Simulation summary

Crystal  Symmetry  Case  Method  Result  experimental value
Pd9AgBi2  P4/mmm  at 8 GPa  PET-MAD-S 1.6 (machine-learned potential)  cell volume per atom 16 Å³ per atom  -
δ3-MoN  -  -  vdW-DF3-opt2  E$_f$ -0.6 eV/atom  MoN (phase not stated): formation enthalpy -70 kJ/mol
SrRu$_2$GeAs  I4mm, tetragonal  -  r²SCAN  DOS near E$_F$ (about ±0.4 eV) 0.461 states/eV per atom; highest Γ-point phonon frequency of the simulation cell 277.8 cm-1  -
Ag4Au7Ge  P-1  -  r²SCAN  electronic density of states at the Fermi level N(E$_F$) 0.29 per eV per atom  -